Calculated properties

Ca2 O3 V1 (space group P-3m1)
functional: r2SCAN+U
volume of the unit cell (6 atoms): 73.74 Å³

F6 Nb1 Zn1 (space group P21/c)
functional: r2SCAN+rVV10
volume of the unit cell (Z = 4): 357.4 Å³

Cu2 Mg1 S1 Si1 Te3 (space group Pc)
functional: PBEsol+D3(BJ)
unit cell volume: 381.3 Å³
number of atoms in the cell: 16

P1 Ru1 Y2 (space group Amm2)
functional: HSEsol
unit-cell volume (Z = 2): 161.8 Å³

Mo1 Ti1 (space group Pm-3m)
functional: DFT (LDA)
cell volume (2 atoms): 29.66 Å³

Cu2 La1 (space group P6/mmm)
functional: DFT-PBEsol
unit cell volume: 59.48 Å³
number of formula units Z: 1

Ca1 Sb2 Zr1 (space group R3m)
functional: HSE12
unit cell volume (hexagonal axes, 12 atoms): 342.4 Å³

SrTh3Si8 (space group P6/mmm)
functional: DFT-r2SCAN
unit cell volume (12 atoms): 250.4 Å³

Co2 Nb1 Zr2 (space group Immm)
functional: DFT-r2SCAN
unit cell volume (Z = 2): 168.4 Å³

Ca2 In1 Pd1 Pt1 (space group C2)
functional: PET-OMAD-S (machine-learned potential)
unit cell volume: 443.8 Å³
number of atoms in the cell: 20

Bi2S2ICl (space group Pmn21)
functional: MACE-MPA-0+D3(BJ) (machine-learned potential)
unit cell volume: 342.1 Å³
number of formula units Z: 2
volume per atom: 28.51 Å³

ZrTiSi3 (space group Cmmm)
functional: DFT-r2SCAN
unit cell volume (20 atoms): 342.1 Å³

LaFe4Sb12 (space group Im-3)
functional: DFT-r2SCAN
volume of the unit cell: 771.8 Å³
number of formula units Z: 2

Al1 Ca1 Cu1 (space group I4/mmm)
functional: mBEEF
conventional cell volume (12 atoms): 262.4 Å³

barium disulfide (space group Immm)
functional: AM05
unit-cell volume (Z = 2): 178.2 Å³

Ag1 Sn2 Ti6 (space group P-62m)
functional: r2SCAN+SOC
unit cell volume: 165.2 Å³
number of formula units Z: 1
volume per atom: 18.36 Å³

Cu3 Ni2 Pd4 Sn3 (space group P3m1)
functional: DFT-r2SCAN
unit cell volume (Z = 1): 177.3 Å³
volume per atom: 14.77 Å³

Al4 As1 P2 Sb1 (space group R3m)
functional: MACE-MPA-0 (machine-learned potential)
volume of the unit cell (hexagonal axes): 556.9 Å³
number of formula units Z: 3

C2 Ta1 Zr1 (space group R3m)
functional: DFT-PBEsol
unit cell volume (hexagonal axes): 144.3 Å³
number of formula units Z: 3

LiMgBN2 (space group I-4m2)
functional: DFT-HSE06
cell volume V: 125.9 Å³
number of formula units Z: 2
volume per atom: 12.59 Å³

F9 K3 Li2 Pb1 (space group P-3m1)
functional: DFT-r2SCAN
cell volume V (15 atoms): 214.2 Å³

Cd2 Mg1 Sn1 (space group P4/mmm)
functional: DFT-r2SCAN
unit cell volume (Z = 1): 90.38 Å³

Au3 Cd1 Rh2 Zn6 (space group I4mm)
functional: DFT-HSE06
unit cell volume: 369.2 Å³
number of formula units Z: 2

Ge1 N2 O1 Ti1 (space group I4mm)
functional: SevenNet-0 (machine-learned potential)
unit cell volume: 139.8 Å³
number of atoms in the cell: 10
volume per atom: 13.98 Å³

Ba2SrRuO6 (space group R-3)
functional: DFT-PBEsol
remark: not the ground state
unit-cell volume (hexagonal axes, 30 atoms): 455.8 Å³
volume per atom: 15.19 Å³

C1 N1 Nb1 W1 (space group Cm)
functional: SevenNet-l3i5 (machine-learned potential)
cell volume V: 87.58 Å³
number of formula units Z: 2
volume per atom: 10.95 Å³

C3 Ge3 Si5 Zr1 (space group P3m1)
functional: DFT-PBE
unit cell volume (12 atoms): 200.5 Å³

Pd3 Si2 Sr1 (space group Imma)
functional: DFT-r2SCAN
unit cell volume: 420.0 Å³
number of atoms in the cell: 24
volume per atom: 17.50 Å³

Ca2 Cu1 F6 (space group Cmce)
functional: r2SCAN+U
unit cell volume (Z = 4): 461.5 Å³
volume per atom: 12.82 Å³

As2 Ga7 P2 Sb3 (space group R3m)
functional: PET-OMat-S (machine-learned potential)
unit cell volume (hexagonal axes, Z = 3): 1073 Å³
volume per atom: 25.55 Å³

Au1 I2 Tl1 (space group C2/m)
functional: DFT-HSE06
unit-cell volume (8 atoms): 446.2 Å³
volume per atom: 55.77 Å³

B2 VMn
functional: DFT-r2SCAN
conventional cell volume: 23.27 Å³
number of atoms in the cell: 2